Formula  Space group  System  Theory  Remark  Result
K2SrAsS4  P1  -  r²SCAN+rVV10  -  effective hole mass 5° away from the [10−1] direction 2.0 mₑ; hole effective mass mh* at 7° from [010] 4.8 mₑ; effective hole mass 16° away from the [1−11] direction 11 mₑ
Ru2Al9  P21/c  -  r²SCAN  -  stiffness coefficient c44 59.7 GPa; stiffness coefficient c55 57.5 GPa; stiffness coefficient c66 51.1 GPa; stiffness coefficient c15 -9.7 GPa; stiffness coefficient c25 2.1 GPa; stiffness coefficient c35 -35.0 GPa
ordered BaIn0.5Ga1.5  Cm  -  r²SCAN  -  stiffness coefficient c46 1.0 GPa
hauerite (MnS2)  -  -  r²SCAN  -  S–S nearest-neighbor distance 2.09 Å; nearest-neighbour Mn–S distance 2.57 Å
Pd2Co5NiGe4  Fmm2  -  r²SCAN  doubtful  lowest zone-centre optic mode frequency (negative when imaginary) 68.43 cm⁻¹
Re3B  Cmcm  -  vdW-DF3-opt2  -  formation energy per atom -0.20 eV atom⁻¹
MgSiAsP  Cc  P 2p XPS peak, reference: CoP, in space group 62  r²SCAN  -  binding energy below the valence band edge 127.60 eV; chemical shift of the core level -1.90 eV; core-level shift in the initial-state approximation -2.58 eV; screening contribution to the core-level shift 0.68 eV
YScCF2  P3m1  -  r²SCAN  -  yttrium phonon band centre 186 cm⁻¹; scandium phonon band centre 225 cm⁻¹; carbon phonon band centre 483 cm⁻¹; fluorine phonon band centre 283 cm⁻¹
AgAl4  R-3m  -  r²SCAN  metallic, and in good metals electrons carry most of the heat  electronic contribution to the thermal conductivity at room temperature (Wiedemann–Franz law) 150 W/(m·K); K/μ 2.29; speed of longitudinal sound waves 5.92 km s⁻¹; transverse sound velocity 3.11 km s⁻¹; average speed of sound 3.48 km s⁻¹; Debye temperature 409 K; lower limit of lattice thermal conductivity 1.1 W/(m·K)
Hf2TiAl  Pmma  -  r²SCAN  -  ε′(633 nm) -2.7; imaginary part of the dielectric constant at a wavelength of 633 nm 23
Zn3Ga2Al3  Cmcm  -  r²SCAN  -  mean Bader basin volume V_Bader of Zn 17.8 Å^3; mean Bader basin volume V_Bader of Ga 19.6 Å^3; mean Bader basin volume V_Bader of Al 13.8 Å^3
NbCd3  Pm-3m  -  HSE  without LO-TO splitting  highest phonon wavenumber at q = 0 (without LO–TO splitting) 186 cm⁻¹
ordered LaP0.5Sb0.5  P4/mmm  on the lattice of La2AsSb  PET-OMat-S (machine-learned potential)  -  lowest zone-centre optic mode frequency (negative when imaginary) 46.41 cm⁻¹
LaWN3  P4mm  -  r²SCAN  -  bare plasma frequency ωpl 1.26 eV; vF,rms 3.42 ×10⁵ m/s; bulk resistivity × electron mean free path 147 ×10⁻¹⁶ Ω m²; minimum plasma frequency 0.13 eV; maximum plasma frequency 1.54 eV; resistivity × MFP along the best axis 98.3 ×10⁻¹⁶ Ω m²
In4SiC4  P63mc  -  SevenNet-l3i5 (machine-learned potential)  without LO-TO splitting  highest phonon wavenumber at q = 0 (without LO–TO splitting) 736 cm⁻¹
BaNbVO6  P3  -  r²SCAN  -  mh* (ab plane) 2.2 mₑ; effective mass of holes in the c direction 3.0 mₑ
LaRh2Sb  Pnma  -  r²SCAN  -  number of 5s electrons per antimony atom in filled states 1.4; centre of gravity of the occupied Sb 5s states with respect to the Fermi energy -10.26 eV; number of 5p electrons per antimony atom in filled states 3.3; centre of gravity of the occupied Sb 5p states with respect to the Fermi energy -3.84 eV
FrRbSeS3  Cm  -  HSE  doubtful: it includes the strain energy of another functional's geometry  alloy formation enthalpy from the C2/m parent compounds FrRbSe4 and FrRbS4 12.05 meV/atom
K2Tc3Se6  C2/c  -  r²SCAN  -  m*h,b 0.73 mₑ; effective mass of holes in the c direction 5.5 mₑ
YNiPdGe2  I-4m2  -  r²SCAN  -  stiffness coefficient c11 187 GPa; stiffness coefficient c12 70.7 GPa; stiffness coefficient c13 107 GPa; stiffness coefficient c33 196 GPa; stiffness coefficient c44 52.0 GPa; stiffness coefficient c66 31.3 GPa
Ca8As5Se  I-4  Si substituting for As (site 1 of 2), 1 in 10  HSE  -  substitution energy E_sub 2.65 eV
RbCsMgBrCl3  I4mm  +2% biaxial strain in the (001) plane  PBEsol+D3(BJ)+SOC  -  calculated E_gap 4.57 eV
BaCrSi4O10  P4/ncc  -  r²SCAN+U  -  barium phonon band centre 94 cm⁻¹; chromium phonon band centre 247 cm⁻¹; silicon phonon band centre 605 cm⁻¹; oxygen phonon band centre 505 cm⁻¹
AgGa3Al  P63mc  -  r²SCAN  -  formation energy per atom 0.08 eV atom⁻¹
V6O13  Cm  -  r²SCAN  -  Curie temperature (Tc) 209 K; molecular-field ordering temperature 615 K; TCW 396 K
Ag3Cr(PO4)2  C2/m  -  r²SCAN+U  -  electron effective mass along the c axis 0.55 mₑ; conduction-band effective mass along the bc-plane normal 0.60 mₑ; electron effective mass along b 0.78 mₑ
Ta2Al3Ti2  R-3m  -  AM05  -  volume per atom 16.2 Å3/atom
Y2FeAlO6  P21/c  at 600 K  r²SCAN+U  -  phonon thermal conductivity in the a direction inside one 100 nm grain 3.0 W/(m·K); lattice thermal conductivity along the b axis within a single 100 nm grain 2.9 W/(m·K); lattice thermal conductivity along the c axis within a single 100 nm grain 3.2 W/(m·K)
Ba6RhPt2Ag  R3  -  r²SCAN  -  volume per atom 40.0 Å3/atom
L12 Fe3Ga  Pm-3m  +1.5% uniaxial strain along [111], other dimensions held  HSE  -  calculated E_gap 0.00 eV
ordered Mg3In0.75Ga0.25  P4/mmm  -  r²SCAN  -  bare plasma frequency ωpl 7.27 eV; vF,rms 10.8 ×10⁵ m/s; bulk resistivity × electron mean free path 10.4 ×10⁻¹⁶ Ω m²; minimum plasma frequency 7.03 eV; maximum plasma frequency 7.38 eV; resistivity × MFP along the best axis 10.1 ×10⁻¹⁶ Ω m²
Fr2TlRhF6  Fm-3m  -  r²SCAN  -  conduction-band effective mass 1.40 mₑ